formula  symmetry  method  remark  result
amorphous La85Ta9Hf6 oxide  -  r2SCAN with HSE06's shift  a learned potential made the glass  calculated Tauc band gap 4.984 eV; refractive index (633 nm) 2.080
Mo1 S4 Ta1  Cm  r2SCAN+rVV10  -  bulk modulus B0 56 GPa
RuSb2(101) grown on Sc2O3(100)  -  r2SCAN+rVV10  -  ideal work of separation 1.17 J/m^2; minimum distance across the interface d_min 2.10 Å; interface dipole 1.82 eV
MgHfTiAg  P4mm  optB88-vdW  -  density of states N(E) averaged over approximately EF ± 0.2 eV 0.590 states/eV per atom; Fermi-surface average of vF 3.412 10⁵ m/s